{"compound": "Ga5N6Sc", "space_group": "Pmm2, #25", "method": "GFN1-xTB (tight binding)", "conventional cell volume [Å³]": 147.2, "number of atoms in the cell": 12, "volume per atom [Å³]": 12.27}
{"compound": "ordered Sb0.5P0.5As2Al2", "space_group": "Imm2, #44", "method": "MACE-MPA-0 (machine-learned potential)", "cell volume [Å³]": 486.2, "number of atoms in the cell": 20}